Calculated properties

According to DFT (PBEsol), zinc aluminate spinel (Fd$\bar{3}$m, cubic) (-0.75% uniaxial strain along [110]) has an E$_{strained}$ − E$_{unstrained}$ of 0.467 meV atom⁻¹ and an applied uniaxial stress (σ > 0 for tension) of -2.115 GPa.

According to r2SCAN meta-GGA, tau1-Fe$_{3}$Al$_{3}$Si$_{2}$ has a Fe 3d contribution to N(E$_{F}$) in states per eV per Fe atom of 0.60, an Al 3p contribution to N(E$_{F}$) in states per eV per Al atom of 0.13 and a Si 3p contribution to N(E$_{F}$) in states per eV per Si atom of 0.096.

According to r2SCAN meta-GGA, K2Pd3S4 (Fddd) has a K/G of 2.70, a v$_{l}$ of 3.19 km s⁻¹, a sound velocity v$_{T}$ (shear mode) of 1.59 km s⁻¹, a mean sound speed of 1.78 km s⁻¹, a T$_{D}$ of 185 K and a minimal lattice thermal conductivity (k$_{min}$) of 0.43 W/mK.

At the r²SCAN with HSE06 band edges level, a substitutional chlorine impurity at the oxygen site in Sc$_{6}$WO$_{12}$ (R$\bar{3}$, rhombohedral) (site 18f at 0.02 0.18 0.88) (remark: further charges may be stable) shows a (1+/0) CTL above the VBM of 3.65 eV and a (1+/0) CTL below the CBM of 1.01 eV.

At the HSE06 hybrid DFT level, ordered FeSi$_{0.75}$Ge$_{1.25}$ (C2, monoclinic) shows a calculated bandgap of 0.76 eV.

At the PET-MAD-S 1.6 (machine-learned potential) level, Mo$_{3}$RuN$_{4}$ (P$\bar{3}$m1, trigonal) (remark: doubtful: the cell is unstable against strain in DFT) shows a G$_{H}$ of 112.5 GPa, a modulus of elasticity (Hill average) of 296.1 GPa, an elastic modulus C$_{11}$ of 388.5 GPa, an elastic modulus C$_{12}$ of 190.9 GPa, an elastic modulus C$_{13}$ of 208.0 GPa and an elastic modulus C$_{33}$ of 426.5 GPa.

At the r²SCAN+SOC level, ZrMnCuSi$_{2}$ (I$\bar{4}$m2, tetragonal) shows a magnetic anisotropy constant K of -0.60 MJ/m³ and a magnetic anisotropy energy (MAE) of -0.28 meV per magnetic atom.

At the r2SCAN meta-GGA level, LaV3O9 (P21/m) shows a pressure derivative of the highest mode frequency of 3.0 cm-1/GPa, a γ$_{i}$ of the highest-frequency mode of 0.19, a smallest Gruneisen parameter of phonon modes at 50 cm-1 and above of -0.9 and a bulk modulus of 61 GPa.